First-principles data

Formula & Space group & System & Theory & Result \\
\hline
SiS2-type BeI₂ & - & temperature: 600 K & r2SCAN+rVV10 & phononic part of the thermal conductivity 0.71 W/(m K); lattice contribution to thermal conductivity in the isotopically pure limit 0.71 W/(m K); polycrystalline lattice thermal conductivity (100 nm grain size) 0.67 W/(m K); lattice thermal diffusivity α_L 0.60 mm²/s; constant-volume heat capacity 1.18 MJ/(m³ K); mode-heat-capacity-weighted average anharmonic linewidth as a percentage of frequency 7.0 \\
Sr₃Te₂Se & P-3m1 & temperature: 600 K & r2SCAN+rVV10 & κ_L along a 2.9 W/(m K); κ_ph ∥ b 2.9 W/(m K); lattice thermal conductivity κ_l in the c direction 3.3 W/(m K) \\